Calculated properties

Within HSE06 with spin–orbit coupling, electrons in Mg2Nb2O7 [P-1] is found to have a 300 K Seebeck coefficient when doped to 1e+18 carriers per cubic centimeter of -693 μV/K, a 300 K Seebeck coefficient when doped to 1e+19 carriers per cubic centimeter of -495 μV/K, a 300 K Seebeck coefficient when doped to 1e+20 carriers per cubic centimeter of -299 μV/K and a 300 K Seebeck coefficient when doped to 1e+21 carriers per cubic centimeter of -120 μV/K.
Holes in orthorhombic perovskite yttrium orthoscandate was studied in HSE06 with spin–orbit coupling, where its 300 K Seebeck coefficient when doped to 1e+18 carriers per cubic centimeter equals 568 μV/K, its 300 K Seebeck coefficient when doped to 1e+19 carriers per cubic centimeter equals 372 μV/K, its 300 K Seebeck coefficient when doped to 1e+20 carriers per cubic centimeter equals 189 μV/K and its 300 K Seebeck coefficient when doped to 1e+21 carriers per cubic centimeter equals 74 μV/K.
Within r²SCAN with spin–orbit coupling, electrons in Li5AlS4 [P21/m] is found to have a 300 K Seebeck coefficient when doped to 1e+18 carriers per cubic centimeter of -435 μV/K, a 300 K Seebeck coefficient when doped to 1e+19 carriers per cubic centimeter of -244 μV/K, a 300 K Seebeck coefficient when doped to 1e+20 carriers per cubic centimeter of -108 μV/K and a 300 K Seebeck coefficient when doped to 1e+21 carriers per cubic centimeter of -34 μV/K.
Within HSE06 with spin–orbit coupling, holes in trigonal YAgP2S6 [No. 163] is found to have a 300 K Seebeck coefficient when doped to 1e+18 carriers per cubic centimeter of 708 μV/K, a 300 K Seebeck coefficient when doped to 1e+19 carriers per cubic centimeter of 509 μV/K, a 300 K Seebeck coefficient when doped to 1e+20 carriers per cubic centimeter of 312 μV/K and a 300 K Seebeck coefficient when doped to 1e+21 carriers per cubic centimeter of 120 μV/K.
Electrons in HfO2 [Pbca] was studied in r²SCAN with spin–orbit coupling, where its 300 K Seebeck coefficient when doped to 1e+18 carriers per cubic centimeter equals -553 μV/K, its 300 K Seebeck coefficient when doped to 1e+19 carriers per cubic centimeter equals -356 μV/K, its 300 K Seebeck coefficient when doped to 1e+20 carriers per cubic centimeter equals -172 μV/K and its 300 K Seebeck coefficient when doped to 1e+21 carriers per cubic centimeter equals -64 μV/K.
Holes in trigonal SnAs4Te7 [No. 164] was studied in HSE06 with spin–orbit coupling, where its 300 K Seebeck coefficient when doped to 1e+18 carriers per cubic centimeter equals 252 μV/K, its 300 K Seebeck coefficient when doped to 1e+19 carriers per cubic centimeter equals 314 μV/K and its 300 K Seebeck coefficient when doped to 1e+20 carriers per cubic centimeter equals 138 μV/K.
Electrons in Ca2Bi [I4/mmm] was studied in HSE06 with spin–orbit coupling, where its 300 K Seebeck coefficient when doped to 1e+18 carriers per cubic centimeter equals -510 μV/K, its 300 K Seebeck coefficient when doped to 1e+19 carriers per cubic centimeter equals -313 μV/K, its 300 K Seebeck coefficient when doped to 1e+20 carriers per cubic centimeter equals -129 μV/K and its 300 K Seebeck coefficient when doped to 1e+21 carriers per cubic centimeter equals -30 μV/K.
Electrons in tetragonal K2Na4Be2O5 [No. 136] was studied in HSE06 with spin–orbit coupling, where its 300 K Seebeck coefficient when doped to 1e+18 carriers per cubic centimeter equals -390 μV/K, its 300 K Seebeck coefficient when doped to 1e+19 carriers per cubic centimeter equals -200 μV/K and its 300 K Seebeck coefficient when doped to 1e+20 carriers per cubic centimeter equals -62 μV/K.
Electrons in Sr2PtTiO6 [I4/m] was studied in r²SCAN with spin–orbit coupling (remark: The undoped crystal's own electrons and holes change the coefficient by 10 μV/K or more up to 10¹⁸ per cm³ at 900 K, and the second set's often at heavier doping and lower temperature too. Those values hang on the gap, and on giving electrons and holes the same relaxation time. r2SCAN usually makes a gap too narrow. HSE06 gives these bands a gap of 2.48 eV), where its 300 K Seebeck coefficient when doped to 1e+18 carriers per cubic centimeter equals -541 μV/K, its 300 K Seebeck coefficient when doped to 1e+19 carriers per cubic centimeter equals -344 μV/K, its 300 K Seebeck coefficient when doped to 1e+20 carriers per cubic centimeter equals -159 μV/K and its 300 K Seebeck coefficient when doped to 1e+21 carriers per cubic centimeter equals -58 μV/K.
Electrons in orthorhombic Ag2CdSiTe2Se2 [No. 42] was studied in HSE06 with spin–orbit coupling, where its 300 K Seebeck coefficient when doped to 1e+18 carriers per cubic centimeter equals -236 μV/K, its 300 K Seebeck coefficient when doped to 1e+19 carriers per cubic centimeter equals -84 μV/K and its 300 K Seebeck coefficient when doped to 1e+20 carriers per cubic centimeter equals -39 μV/K.
Holes in cubic RhSbSe [No. 198] was studied in r²SCAN with spin–orbit coupling (remark: The undoped crystal's own electrons and holes change the coefficient by 10 μV/K or more up to 10¹⁹ per cm³ at 900 K, and the second set's often at heavier doping and lower temperature too. Those values hang on the gap, and on giving electrons and holes the same relaxation time. r2SCAN usually makes a gap too narrow. HSE06 gives these bands a gap of 1.13 eV), where its 300 K Seebeck coefficient when doped to 1e+18 carriers per cubic centimeter equals 546 μV/K, its 300 K Seebeck coefficient when doped to 1e+19 carriers per cubic centimeter equals 350 μV/K, its 300 K Seebeck coefficient when doped to 1e+20 carriers per cubic centimeter equals 177 μV/K and its 300 K Seebeck coefficient when doped to 1e+21 carriers per cubic centimeter equals 58 μV/K.
Within r²SCAN with spin–orbit coupling, holes in orthorhombic KCdCl3 (potassium trichlorocadmate) [No. 62] is found to have a 300 K Seebeck coefficient when doped to 1e+18 carriers per cubic centimeter of 730 μV/K, a 300 K Seebeck coefficient when doped to 1e+19 carriers per cubic centimeter of 532 μV/K, a 300 K Seebeck coefficient when doped to 1e+20 carriers per cubic centimeter of 335 μV/K and a 300 K Seebeck coefficient when doped to 1e+21 carriers per cubic centimeter of 146 μV/K.
Within r²SCAN with spin–orbit coupling, holes in cubic Au3NbTe4 [No. 215] (remark: The undoped crystal's own electrons and holes change the coefficient by 10 μV/K or more up to 10¹⁸ per cm³ at 900 K, and the second set's often at heavier doping and lower temperature too. Those values hang on the gap, and on giving electrons and holes the same relaxation time. r2SCAN usually makes a gap too narrow. HSE06 gives these bands a gap of 1.46 eV) is found to have a 300 K Seebeck coefficient when doped to 1e+18 carriers per cubic centimeter of 410 μV/K, a 300 K Seebeck coefficient when doped to 1e+19 carriers per cubic centimeter of 220 μV/K, a 300 K Seebeck coefficient when doped to 1e+20 carriers per cubic centimeter of 83 μV/K and a 300 K Seebeck coefficient when doped to 1e+21 carriers per cubic centimeter of 53 μV/K.
Within HSE06 with spin–orbit coupling, electrons in trigonal AgScS2 [No. 164] is found to have a 300 K Seebeck coefficient when doped to 1e+18 carriers per cubic centimeter of -536 μV/K, a 300 K Seebeck coefficient when doped to 1e+19 carriers per cubic centimeter of -339 μV/K, a 300 K Seebeck coefficient when doped to 1e+20 carriers per cubic centimeter of -158 μV/K and a 300 K Seebeck coefficient when doped to 1e+21 carriers per cubic centimeter of -51 μV/K.
Within HSE06 with spin–orbit coupling, holes in rhombohedral sodium hexafluoroarsenate(V) [No. 148] (remark: The holes are so heavy that they may hop rather than move in bands, which the calculation assumes) is found to have a 300 K Seebeck coefficient when doped to 1e+18 carriers per cubic centimeter of 932 μV/K, a 300 K Seebeck coefficient when doped to 1e+19 carriers per cubic centimeter of 734 μV/K, a 300 K Seebeck coefficient when doped to 1e+20 carriers per cubic centimeter of 536 μV/K and a 300 K Seebeck coefficient when doped to 1e+21 carriers per cubic centimeter of 338 μV/K.
Within HSE06 with spin–orbit coupling, holes in monoclinic InGeS3 [No. 12] is found to have a 300 K Seebeck coefficient when doped to 1e+18 carriers per cubic centimeter of 616 μV/K, a 300 K Seebeck coefficient when doped to 1e+19 carriers per cubic centimeter of 418 μV/K, a 300 K Seebeck coefficient when doped to 1e+20 carriers per cubic centimeter of 224 μV/K and a 300 K Seebeck coefficient when doped to 1e+21 carriers per cubic centimeter of 51 μV/K.
Holes in monoclinic BaSb2 [No. 11] was studied in r²SCAN with spin–orbit coupling (remark: The undoped crystal's own electrons and holes change the coefficient by 10 μV/K or more up to 10²⁰ per cm³ at 300 K, up to 10²⁰ at 600 K and up to 10²⁰ at 900 K, and the second set's often at heavier doping and lower temperature too. Those values, of which some even have their sign reversed, hang on the overlap, and on giving electrons and holes the same relaxation time. r2SCAN can close a real gap. HSE06 gives these bands no gap), where its 300 K Seebeck coefficient when doped to 1e+18 carriers per cubic centimeter equals -23 μV/K, its 300 K Seebeck coefficient when doped to 1e+19 carriers per cubic centimeter equals -19 μV/K, its 300 K Seebeck coefficient when doped to 1e+20 carriers per cubic centimeter equals 25 μV/K and its 300 K Seebeck coefficient when doped to 1e+21 carriers per cubic centimeter equals 14 μV/K.
Electrons in monoclinic BeAs2 [No. 15] was studied in HSE06 with spin–orbit coupling, where its 300 K Seebeck coefficient when doped to 1e+18 carriers per cubic centimeter equals -521 μV/K, its 300 K Seebeck coefficient when doped to 1e+19 carriers per cubic centimeter equals -323 μV/K, its 300 K Seebeck coefficient when doped to 1e+20 carriers per cubic centimeter equals -138 μV/K and its 300 K Seebeck coefficient when doped to 1e+21 carriers per cubic centimeter equals -45 μV/K.
Within r²SCAN with spin–orbit coupling, holes in hexagonal Hg3AsS4Cl [No. 186] is found to have a 300 K Seebeck coefficient when doped to 1e+18 carriers per cubic centimeter of 668 μV/K, a 300 K Seebeck coefficient when doped to 1e+19 carriers per cubic centimeter of 469 μV/K and a 300 K Seebeck coefficient when doped to 1e+20 carriers per cubic centimeter of 270 μV/K.
Electrons in Ruddlesden–Popper antiperovskite Li7O2Br3 was studied in HSE06 with spin–orbit coupling, where its 300 K Seebeck coefficient when doped to 1e+18 carriers per cubic centimeter equals -392 μV/K, its 300 K Seebeck coefficient when doped to 1e+19 carriers per cubic centimeter equals -202 μV/K, its 300 K Seebeck coefficient when doped to 1e+20 carriers per cubic centimeter equals -63 μV/K and its 300 K Seebeck coefficient when doped to 1e+21 carriers per cubic centimeter equals -46 μV/K.
Within HSE06 with spin–orbit coupling, electrons in Cu2MgSnSe4 [P-42m] is found to have a 300 K Seebeck coefficient when doped to 1e+18 carriers per cubic centimeter of -290 μV/K, a 300 K Seebeck coefficient when doped to 1e+19 carriers per cubic centimeter of -120 μV/K and a 300 K Seebeck coefficient when doped to 1e+20 carriers per cubic centimeter of -41 μV/K.
Electrons in orthorhombic ZnInAlO4 [No. 63] was studied in r²SCAN with spin–orbit coupling, where its 300 K Seebeck coefficient when doped to 1e+18 carriers per cubic centimeter equals -332 μV/K, its 300 K Seebeck coefficient when doped to 1e+19 carriers per cubic centimeter equals -151 μV/K and its 300 K Seebeck coefficient when doped to 1e+20 carriers per cubic centimeter equals -41 μV/K.
Holes in monoclinic SrPt4As6 [No. 15] was studied in r²SCAN with spin–orbit coupling (remark: The undoped crystal's own electrons and holes change the coefficient by 10 μV/K or more up to 10¹⁹ per cm³ at 600 K and up to 10²⁰ at 900 K, and the second set's often at heavier doping and lower temperature too. Those values, of which some even have their sign reversed, hang on the gap, and on giving electrons and holes the same relaxation time. r2SCAN usually makes a gap too narrow. HSE06 gives these bands a gap of 0.49 eV), where its 300 K Seebeck coefficient when doped to 1e+18 carriers per cubic centimeter equals 510 μV/K, its 300 K Seebeck coefficient when doped to 1e+19 carriers per cubic centimeter equals 320 μV/K, its 300 K Seebeck coefficient when doped to 1e+20 carriers per cubic centimeter equals 160 μV/K and its 300 K Seebeck coefficient when doped to 1e+21 carriers per cubic centimeter equals 38 μV/K.
Within HSE06 with spin–orbit coupling, holes in monoclinic MoO2Br2 (molybdenum dioxydibromide) [No. 9] is found to have a 300 K Seebeck coefficient when doped to 1e+18 carriers per cubic centimeter of 580 μV/K, a 300 K Seebeck coefficient when doped to 1e+19 carriers per cubic centimeter of 384 μV/K, a 300 K Seebeck coefficient when doped to 1e+20 carriers per cubic centimeter of 204 μV/K and a 300 K Seebeck coefficient when doped to 1e+21 carriers per cubic centimeter of 85 μV/K.